Simulation summary

Ti3V3C [Fd-3m] by DFT-r2SCAN => energy above the convex hull 115 meV/atom, crystal binding energy relative to isolated atoms 5.32 eV per atom, DOS at the Fermi level 0.98 per eV per atom, γ_bare 16.17 mJ/(mol K²), crystal density 5.33 g/cm^3
Ba3MgIn [Cmcm] by DFT-r2SCAN => energy above the convex hull 38 meV/atom, crystal binding energy relative to isolated atoms 2.31 eV per atom, DOS at the Fermi level 0.63 per eV per atom, γ_bare 7.50 mJ/(mol K²), crystal density 4.07 g/cm^3
ZnMnSnSe4 [Imma] by DFT-r2SCAN => energy above the convex hull 46 meV/atom, crystal binding energy relative to isolated atoms 3.23 eV per atom, DOS at the Fermi level 0.14 per eV per atom, γ_bare 2.38 mJ/(mol K²), crystal density 5.54 g/cm^3, formation energy E_f calculated with spin–orbit coupling (SOC) -0.646 eV per atom
Sr3Ac2N4 [C2/m] by DFT-r2SCAN => energy above the convex hull 49 meV/atom, crystal binding energy relative to isolated atoms 4.41 eV per atom, DOS at the Fermi level 0.18 per eV per atom, γ_bare 3.87 mJ/(mol K²), crystal density 6.39 g/cm^3, formation energy E_f calculated with spin–orbit coupling (SOC) -0.914 eV per atom
CaFe4Sn6 [Fmm2] by DFT-r2SCAN => energy above the convex hull 156 meV/atom, crystal binding energy relative to isolated atoms 3.66 eV per atom, DOS at the Fermi level 0.51 per eV per atom, γ_bare 13.3 mJ/(mol K²), crystal density 7.21 g/cm^3, formation energy E_f calculated with spin–orbit coupling (SOC) 0.008 eV per atom
Hf3AuC [Pm-3m] by DFT-r2SCAN => energy above the convex hull 105 meV/atom, crystal binding energy relative to isolated atoms 6.69 eV per atom, DOS at the Fermi level 0.34 per eV per atom, γ_bare 4.00 mJ/(mol K²), crystal density 14.14 g/cm^3, formation energy E_f calculated with spin–orbit coupling (SOC) -0.683 eV per atom
RuRh5Ga6 [Immm] by DFT-r2SCAN => energy above the convex hull 0.0 meV/atom, crystal binding energy relative to isolated atoms 4.91 eV per atom, DOS at the Fermi level 0.17 per eV per atom, γ_bare 4.8 mJ/(mol K²), crystal density 10.6 g/cm^3
TaVMo2 [Pmma] by DFT-r2SCAN => energy above the convex hull 38 meV/atom, crystal binding energy relative to isolated atoms 6.11 eV per atom, DOS at the Fermi level 0.66 per eV per atom, γ_bare 6.24 mJ/(mol K²), crystal density 11.34 g/cm^3, formation energy E_f calculated with spin–orbit coupling (SOC) -0.139 eV per atom
La2Pd2Pt [Immm] by DFT-r2SCAN => energy above the convex hull 76 meV/atom, crystal binding energy relative to isolated atoms 5.30 eV per atom, DOS at the Fermi level 0.52 per eV per atom, γ_bare 6.15 mJ/(mol K²), crystal density 9.91 g/cm^3, formation energy E_f calculated with spin–orbit coupling (SOC) -0.930 eV per atom
Sc5Ga2Ge2 [Cmce] by DFT-r2SCAN => energy above the convex hull 43 meV/atom, crystal binding energy relative to isolated atoms 4.51 eV per atom, DOS at the Fermi level 0.45 per eV per atom, γ_bare 9.54 mJ/(mol K²), crystal density 4.64 g/cm^3
Hf5Al [Cmmm] by DFT-r2SCAN => energy above the convex hull 43 meV/atom, crystal binding energy relative to isolated atoms 6.03 eV per atom, DOS at the Fermi level 0.97 per eV per atom, γ_bare 13.68 mJ/(mol K²), crystal density 12.11 g/cm^3, formation energy E_f calculated with spin–orbit coupling (SOC) -0.130 eV per atom
ZnGa [Cmcm] by DFT-r2SCAN => energy above the convex hull 50 meV/atom, crystal binding energy relative to isolated atoms 2.11 eV per atom, DOS at the Fermi level 0.27 per eV per atom, γ_bare 1.26 mJ/(mol K²), crystal density 7.01 g/cm^3
Mg4Pd3Sn8 [P-4m2] by DFT-r2SCAN => energy above the convex hull 111 meV/atom, crystal binding energy relative to isolated atoms 3.26 eV per atom, DOS at the Fermi level 0.43 per eV per atom, γ_bare 15.0 mJ/(mol K²), crystal density 6.64 g/cm^3, formation energy E_f calculated with spin–orbit coupling (SOC) -0.242 eV per atom
LaPd5In2 [Immm] by DFT-r2SCAN => energy above the convex hull 62 meV/atom, crystal binding energy relative to isolated atoms 4.32 eV per atom, DOS at the Fermi level 0.39 per eV per atom, γ_bare 7.36 mJ/(mol K²), crystal density 9.51 g/cm^3
TiMo5 [C2/m] by DFT-r2SCAN => energy above the convex hull 2 meV/atom, crystal binding energy relative to isolated atoms 5.59 eV per atom, DOS at the Fermi level 0.53 per eV per atom, γ_bare 7.50 mJ/(mol K²), crystal density 9.36 g/cm^3
NaCl-type tin monophosphide (SnP) by DFT-r2SCAN => energy above the convex hull 56 meV/atom, crystal binding energy relative to isolated atoms 3.32 eV per atom, DOS at the Fermi level 0.30 per eV per atom, γ_bare 1.44 mJ/(mol K²), crystal density 5.81 g/cm^3, formation energy E_f calculated with spin–orbit coupling (SOC) 0.010 eV per atom; vs expt.: density 5.86 g/cm³ (NaCl type, high-pressure phase quenched to ambient, powder X-ray diffraction)
Ag3SeF8 [C222] by DFT-r2SCAN => energy above the convex hull 112 meV/atom, crystal binding energy relative to isolated atoms 2.88 eV per atom, DOS at the Fermi level 0.50 per eV per atom, γ_bare 14.0 mJ/(mol K²), crystal density 4.37 g/cm^3
iron carbide (Fe3C) [P6322] by DFT-r2SCAN => energy above the convex hull 149 meV/atom, crystal binding energy relative to isolated atoms 5.25 eV per atom, DOS at the Fermi level 0.57 per eV per atom, γ_bare 5.36 mJ/(mol K²), crystal density 7.33 g/cm^3; vs expt.: Fe3C (Pnma): Sommerfeld coefficient 6.24 mJ/(mol K²), density 7.69 g/cm³ (X-ray)
Mg4ZnGa3 [P4/mmm] by DFT-r2SCAN => energy above the convex hull 63 meV/atom, crystal binding energy relative to isolated atoms 2.21 eV per atom, DOS at the Fermi level 0.32 per eV per atom, γ_bare 6.08 mJ/(mol K²), crystal density 4.23 g/cm^3
Ca2Ag5Zn2 [P4/mmm] by DFT-r2SCAN => energy above the convex hull 59 meV/atom, crystal binding energy relative to isolated atoms 2.57 eV per atom, DOS at the Fermi level 0.36 per eV per atom, γ_bare 7.74 mJ/(mol K²), crystal density 6.87 g/cm^3
LaCu2Zn5 [Immm] by DFT-r2SCAN => energy above the convex hull 69 meV/atom, crystal binding energy relative to isolated atoms 2.62 eV per atom, DOS at the Fermi level 0.46 per eV per atom, γ_bare 8.64 mJ/(mol K²), crystal density 7.32 g/cm^3
OsCl6 [P-31m] by r²SCAN+rVV10 => energy above the convex hull 25 meV/atom, crystal binding energy relative to isolated atoms 2.94 eV per atom, DOS at the Fermi level 0.43 per eV per atom, γ_bare 7.14 mJ/(mol K²), crystal density 4.09 g/cm^3, formation energy E_f calculated with spin–orbit coupling (SOC) -0.587 eV per atom
V2CrNiIr2Al2 [P-4m2] by DFT-r2SCAN => energy above the convex hull 54 meV/atom, crystal binding energy relative to isolated atoms 5.46 eV per atom, DOS at the Fermi level 0.51 per eV per atom, γ_bare 9.60 mJ/(mol K²), crystal density 10.31 g/cm^3, formation energy E_f calculated with spin–orbit coupling (SOC) -0.597 eV per atom
Ca4PtAg3 [P4/mmm] by DFT-r2SCAN => energy above the convex hull 35 meV/atom, crystal binding energy relative to isolated atoms 3.28 eV per atom, DOS at the Fermi level 0.60 per eV per atom, γ_bare 11.28 mJ/(mol K²), crystal density 5.91 g/cm^3, formation energy E_f calculated with spin–orbit coupling (SOC) -0.439 eV per atom
Sr2CaPaO6 [P21/c] by DFT-r2SCAN => energy above the convex hull 71 meV/atom, crystal binding energy relative to isolated atoms 6.14 eV per atom, DOS at the Fermi level 0.40 per eV per atom, γ_bare 9.4 mJ/(mol K²), crystal density 5.75 g/cm^3, formation energy E_f calculated with spin–orbit coupling (SOC) -3.270 eV per atom
In3Sn3Bi [P-1] by DFT-r2SCAN => energy above the convex hull 100 meV/atom, crystal binding energy relative to isolated atoms 2.68 eV per atom, DOS at the Fermi level 0.48 per eV per atom, γ_bare 7.84 mJ/(mol K²), crystal density 7.68 g/cm^3, formation energy E_f calculated with spin–orbit coupling (SOC) 0.076 eV per atom
Sc5CuIn3 [P63/mcm] by DFT-r2SCAN => energy above the convex hull 37 meV/atom, crystal binding energy relative to isolated atoms 3.91 eV per atom, DOS at the Fermi level 0.77 per eV per atom, γ_bare 16.29 mJ/(mol K²), crystal density 5.28 g/cm^3
MgRuSi [I4mm] by DFT-r2SCAN => energy above the convex hull 43 meV/atom, crystal binding energy relative to isolated atoms 4.70 eV per atom, DOS at the Fermi level 0.08 per eV per atom, γ_bare 0.60 mJ/(mol K²), crystal density 5.84 g/cm^3
Y3Ir2AuIn3 [P-62m] by DFT-r2SCAN => energy above the convex hull 23 meV/atom, crystal binding energy relative to isolated atoms 4.94 eV per atom, DOS at the Fermi level 0.75 per eV per atom, γ_bare 15.93 mJ/(mol K²), crystal density 10.14 g/cm^3, formation energy E_f calculated with spin–orbit coupling (SOC) -0.809 eV per atom
Sr3Ni4Zn4 [I-43m] by DFT-r2SCAN => energy above the convex hull 5 meV/atom, crystal binding energy relative to isolated atoms 2.92 eV per atom, DOS at the Fermi level 0.79 per eV per atom, γ_bare 20.5 mJ/(mol K²), crystal density 5.92 g/cm^3
MgFeAs [P4/nmm] by DFT-r2SCAN => energy above the convex hull 54 meV/atom, crystal binding energy relative to isolated atoms 3.50 eV per atom, DOS at the Fermi level 0.03 per eV per atom, γ_bare 0.24 mJ/(mol K²), crystal density 5.30 g/cm^3
BaRhAl2 [Cmcm] by DFT-r2SCAN => energy above the convex hull 61 meV/atom, crystal binding energy relative to isolated atoms 4.32 eV per atom, DOS at the Fermi level 0.48 per eV per atom, γ_bare 4.56 mJ/(mol K²), crystal density 5.11 g/cm^3